Calculations on NiIn7V8O32 (space group C2/m) with HSE (remark: the magnetic order is undecided) yield a total magnetic moment per atom of 0.02 μB per atom.

Calculations on ScMgHfFe (space group P4mm) with r²SCAN yield a G of 36.1 GPa, an elastic modulus of 92.5 GPa, a Poisson's ratio (μ) of 0.28, a mass per unit volume of 6.46 g/cm3, a bulk modulus of 66.8 GPa and an elastic anisotropy index Aᵁ of 2.2.

Calculations on w-BN (space group P63mc) with GGA-PBEsol yield a highest phonon frequency at q = 0 for the cell used in the calculation of 1118 1/cm.

With HSE, we obtain for a defect pair of a Fe atom occupying a Ga lattice site and a Ga interstitial in wurtzite GaN (space group P63mc) (remark: Fe_Ga–Ga_i(+1) has rearranged away from the named sites; shallow levels aren't counted) a most negative stable charge state of 1 e.

With r²SCAN+rVV10, we obtain for amorphous Si0.54Mg0.27B0.1Ca0.09O1.098N0.328 (remark: a learned potential made the glass) an average B Born effective charge Z* of 2.03 e, an average Ca Born effective charge Z* of 2.41 e, an average Mg Born effective charge Z* of 2.05 e, an average N Born effective charge Z* of -2.08 e, an average O Born effective charge Z* of -1.80 e and an average Si Born effective charge Z* of 3.11 e.

With r²SCAN with spin–orbit coupling, we obtain for Fe4Co2SnSi (space group P-4m2) a Co orbital moment for magnetization along the c axis of 0.049 Bohr magnetons and a μ_orb of Co (spins ∥ a) of 0.052 Bohr magnetons.

With GFN1-xTB (tight binding), we obtain for rock-salt InN (space group Fm-3m) (-1.6% biaxial strain in the (110) plane) a lowest Γ-point phonon frequency excluding acoustic modes (imaginary reported as negative) of 252.0 1/cm.

Calculations on Y2SiO5 (space group Pnma) with r²SCAN yield a √⟨u_a²⟩ of O at 298 K of 0.077 Å, an RMS atomic displacement (O, b axis, 298 K) of 0.072 Å and a r.m.s. amplitude of thermal vibration of O along the c-axis at T = 298 K of 0.079 Å.

With r²SCAN+rVV10, we obtain for CsNdHgSe3 (space group Cmcm) a single-crystal elastic constant C44 of 9.8 GPa, a single-crystal elastic constant C55 of 19.5 GPa and a single-crystal elastic constant C66 of 16.6 GPa.

Calculations on monolayer InSe on TaN(100) with r²SCAN+rVV10 (remark: the sheet didn't stay whole) yield an out-of-plane spacing between the 2D layer and the electrode of 2.596 Å and a contact work function of 3.129 eV.

Calculations on ScAgAu2 (space group Pmmn) with r²SCAN yield a single-crystal elastic constant C44 of 49.2 GPa, a single-crystal elastic constant C55 of 24.5 GPa and a single-crystal elastic constant C66 of 39.7 GPa.

With PBEsol+D3(BJ), we obtain for MgCdZnSe3 (space group Imm2) a mean atomic volume of 24.6 Å³/atom.

With r²SCAN, we obtain for Sc6CoAl2 (space group P-62m) (remark: metallic, and in good metals electrons carry most of the heat) a B/G of 1.90, a speed of sound (longitudinal) of 6.11 km s⁻¹, a shear wave velocity of 3.40 km s⁻¹, a vm of 3.78 km s⁻¹, a Debye temperature (ΘD) of 408 K and a glass limit of κ_lat of 0.94 W/mK.

With r²SCAN with HSE06 band edges, we obtain for the O vacancy in BaAl2Sb2O7 (space group R32) (on the 18f position with (x, y, z) = (-0.0, 0.59, 0.07)) a ZPL energy for electron capture by the +1 charge state of 2.65 eV, a lattice reorganization energy λ (e⁻ capture, initial q = +1) of 0.91 eV, a mean phonon energy of the q → q − 1 electron-capture transition with q = +1 of 56 meV, a lower-bound estimate of the Huang–Rhys parameter S for electron trapping in charge state +1 of 16.1, a classical barrier for nonradiative electron capture in the +1 charge state of 0.83 eV and a vertical emission energy for radiative electron capture by the +1 state of 1.74 eV.

Calculations on NbTaCo3Ir (space group R3m) with BEEF-vdW (remark: doubtful: it includes the strain energy of another functional's geometry) yield a ΔHf of -0.22 eV per atom.

Calculations on HfCoRhPt (space group Pmmm) with r²SCAN yield a density of states at the Fermi energy of 0.38 per eV per atom.